Calculated properties

Formula	Symmetry	Method	Result
Rb2Pt3S4	Fmmm	r²SCAN	unit cell volume (36 atoms) 914.6 Å³; volume per atom 25.40 Å³
orthorhombic NaTlAu2I4	I222	DFT-LDA	unit cell volume 523.3 Å³; number of atoms in the cell 16
Y3IrNi2	P4/mmm	HSE03	unit cell volume (Z = 1) 116.5 Å³; volume per atom 19.42 Å³
Mg3In2Bi	P4/mmm	r²SCAN	unit cell volume 144.8 Å³; number of atoms in the cell 6
rhombohedral CaPtZnGa	R3m	GGA-PBEsol	unit cell volume (hexagonal axes) 244.6 Å³; number of atoms in the cell 12
tetragonal Sc2Al	I4/mmm	HSE	unit cell volume 128.2 Å³; number of formula units Z 2
cubic Ti4IrPt3Ge4	P-43m	r²SCAN	unit cell volume 210.3 Å³; number of atoms in the cell 12
K3SbSe3	P213	r2SCAN+rVV10	unit cell volume (Z = 4) 915.9 Å³; volume per atom 32.71 Å³